First-principles data

r2SCAN+rVV10 gives triclinic In2RbCsSb2Te2 (space group P-1) a mass density of 4.93 g cm⁻³, a decomposition energy ΔEd (compound minus competing phases) of 43 meV/atom and a cohesive energy Ec of 2.85 eV atom⁻¹.
r2SCAN+rVV10 gives rhombohedral SnPaCl6 (space group R-3) a shortest Pa–Cl distance of 2.65 Å and a shortest Sn–Cl distance of 2.82 Å.
r2SCAN+D3(BJ)+SOC predicts that the (11-20) surface of La2PdAgGe2 (space group P-6m2) (11.0 Å film) has an electronic density of states near the Fermi level (within about 0.2 eV) of 0.679 states/eV per atom.
DFT (PBEsol) predicts that tetragonal Ga3RuSr (space group I4mm) has an electronic density of states near the Fermi level (within about 0.2 eV) of 0.543 states/eV per atom, a Voigt–Reuss–Hill shear modulus of 27.07 GPa, a polycrystalline Young's modulus (Hill) of 71.83 GPa, a stiffness matrix element C11 of 100.7 GPa, a stiffness matrix element C12 of 31.76 GPa and a stiffness matrix element C13 of 64.72 GPa.
r2SCAN meta-GGA gives SrAg2CuF6 (space group P21/c) (remark: has imaginary modes) a min. phonon freq. (imag. as negative) of -13 cm-1, a frequency of the highest phonon mode of 495 cm-1 and a highest zone-centre LO frequency of 495 cm-1.
r2SCAN+rVV10 predicts that Mo4Te5Se3 (space group Pm) has a mass density of 7.16 g cm⁻³, a cohesive energy Ec of 4.17 eV atom⁻¹ and a density of states at the Fermi level of 0.216 per eV per atom.
r2SCAN meta-GGA gives tetragonal GaCuZr4 (space group P4/mcc) an absolute value of the nuclear quadrupole coupling constant of copper of 8.13 MHz, a Cu NQR frequency ν_NQR (highest line) of 4.07 MHz, a gallium electric field gradient (Vzz) of 6.80 ×10²¹ V/m², a η of the EFG at Ga of 0.00, an absolute value of the nuclear quadrupole coupling constant of gallium of 28.1 MHz and a Ga NQR frequency ν_NQR (highest line) of 14.1 MHz.
r2SCAN meta-GGA gives tetragonal Ir3NiSr2Ge4 (space group P-4m2) a bulk modulus of 125 GPa.
r2SCAN meta-GGA gives orthorhombic Fe5Mn (space group Cmmm) a ħω_p of 5.67 eV, a r.m.s. Fermi speed of 4.44 ×10⁵ m/s, an interconnect figure of merit ρλ of 8.43 ×10⁻¹⁶ Ω m², a smallest principal plasma frequency of 5.34 eV, a largest principal plasma frequency of 6.11 eV and a resistivity × MFP along the best axis of 6.49 ×10⁻¹⁶ Ω m².
r2SCAN meta-GGA gives tetragonal V2BiYO8 (space group I-4m2) a mh* (ab plane) of 1.9 mₑ and an effective mass of holes in the c direction of 0.97 mₑ.
HSE06 with spin–orbit coupling gives triclinic Mo2CuBiO8 (space group P1) a ratio of electrical conductivity to relaxation time along the highest-conductivity axis at 900 K without doping of 0.00080 ×10¹⁸ per Ω m s, a second-highest principal conductivity over scattering time at 900 K without doping of 0.00052 ×10¹⁸ per Ω m s and an electrical conductivity divided by relaxation time (undoped, third-best conducting axis, 900 K) of 0.00031 ×10¹⁸ per Ω m s.
r2SCAN+U shifted to the HSE06 gap predicts that monoclinic Cr3SbP4O16 (space group Pm) has a calculated onset energy in excess of the band gap Eg of 0.19 eV, an energy at which direct absorption first reaches 10 per micrometre of 4.44 eV, a direct contribution to the absorption coefficient at 589 nm of 0.00 per μm and an ideal solar cell efficiency for a 0.5 μm thick absorber with direct absorption only of 6.8 %.
r2SCAN meta-GGA gives orthorhombic ZnAuRhMg (space group Pmmm) a reflection dip wavelength λ_dip of 460 nm and a reflectivity at the dip of 46 %.
HSE06 hybrid DFT predicts that Mg2CoBr6 (space group P-31m) has a maximum absolute local magnetic moment on Co (atomic-sphere integration) of 2.69 μ_B.
DFT (PBEsol) gives CsBrF2 (space group R-3m) an enthalpy of formation of -1.9 eV atom⁻¹.
r2SCAN meta-GGA predicts that orthorhombic NbScO4 (space group Cmmm) has a CBM effective mass of 1.00 mₑ.
HSE06 hybrid DFT predicts that monoclinic Sr4O3F2 (space group C2/m) has a calculated Eg^dir of 4.80 eV and a calculated energy gap including spin-orbit interaction of 4.79 eV.
DFT (PBEsol) predicts that rhombohedral PrKS2 (space group R-3m) (+1.6% biaxial strain in the (0001) plane) has a magnetic moment of 0.5 μB/atom.
HSE06 hybrid DFT gives cubic Cs3OI (space group Pm-3m) an enthalpy of formation of -1.3 eV atom⁻¹.
r2SCAN meta-GGA predicts that tetragonal Pt2MnMo (space group P4/mmm) has an electron occupation of the 4d subshell per molybdenum atom of 5.2, a centroid of the occupied Mo 4d PDOS (EF = 0) of -2.96 eV, an electron occupation of the 3d subshell per manganese atom of 5.5, a centroid of the occupied Mn 3d PDOS (EF = 0) of -3.44 eV, an electron occupation of the 5d subshell per platinum atom of 8.9 and a centroid of the occupied Pt 5d PDOS (EF = 0) of -4.16 eV.
r2SCAN with HSE06 band edges predicts that Mn on Nb's site in Nb9O21(PO4) (space group I-4) (site 8g at 0.11 0.22 -0.01) (remark: further charges may be stable; By its imaginary polar vibration the perfect crystal would distort at 0 K, and these numbers are for the undistorted form) has an emission FWHM at 300 K for hole capture in charge state -2 of 0.74 eV.
r2SCAN with HSE06 band edges predicts that Nb substituting for W (NbW) in triclinic W2La2O9 (space group P-1) (site 2i at 0.34 0.35 0.8) has a FWHM at 300 K of the luminescence from electron capture by a centre of charge 0 of 0.67 eV.
r2SCAN+rVV10 predicts that monoclinic ZrAg3Br2Cl6 (space group C2/m) has an optical dielectric constant (real part, 633 nm) of 3.6 and an imaginary dielectric function ε2(633 nm) of 0.38.
HISS predicts that tetragonal Sc4As2PSe (space group P4/mmm) has an atomic volume of 20 Å3/atom.
r2SCAN+rVV10 predicts that amorphous As25Te57Se18 (remark: a learned potential made the glass) has a phonon heat capacity Cv(500 K) in the harmonic approximation of 0.233 kJ/(kg K) and a phonon heat capacity Cv(600 K) in the harmonic approximation of 0.234 kJ/(kg K).
r2SCAN+U gives monoclinic Co4CaO8 (space group C2/m) a K/G of 2.05, a vl of 7.65 km s⁻¹, a speed of sound (transverse waves) of 4.16 km s⁻¹, a Debye sound velocity vD of 4.64 km s⁻¹, a Debye temperature of 660 K and a κph,min of 2.0 W/m·K.
HSE06 hybrid DFT gives orthorhombic Na3H2F (space group Immm) a bulk modulus of 31 GPa.
r2SCAN meta-GGA gives tetragonal Sn4PdRh3Ba2 (space group P-4m2) (remark: metallic, and in good metals electrons carry most of the heat) a κph,min of 0.43 W/m·K.
r2SCAN meta-GGA predicts that tetragonal Al2InSc5 (space group I4/mcm) has an indium electric field gradient (Vzz) of 1.38 ×10²¹ V/m², a η of the EFG at In of 0.00, an absolute value of the nuclear quadrupole coupling constant of indium of 25.7 MHz, an In NQR frequency ν_NQR (highest line) of 4.28 MHz, an aluminum electric field gradient (Vzz) of -0.89 ×10²¹ V/m² and a η of the EFG at Al of 0.56.
HSE06 hybrid DFT predicts that calcite-type AlBO3 (space group R-3c) has a calculated Eg^dir of 8.09 eV, a mass density of 3.61 g cm⁻³ and a decomposition energy ΔEd (compound minus competing phases) of 26 meV/atom.
r2SCAN meta-GGA predicts that orthorhombic GaPd9La2 (space group Cmmm) has an energy width ΔE of the hyperbolic window of 0.00 eV and an average interband ε₂ between 800 and 2500 nm of 36.
SevenNet-l3i5 (machine-learned potential) gives tetragonal Mn2Sr2OTe2F2 (space group I4/mmm) (remark: without LO-TO splitting) an ω_max(Γ) of 453 cm-1.